Computed values

## B2 MgPd
r²SCAN results
density: 6.91 g/cm³
energy above competing phases: -78 meV/atom
cohesive energy: 3.62 eV/atom
states at Fermi level: 0.40 per eV per atom

## CeCr2B6 [No. 71], treated as non-magnetic
PBE results
density: 6.15 g/cm³
cohesive energy: 6.19 eV/atom
states at Fermi level: 0.37 per eV per atom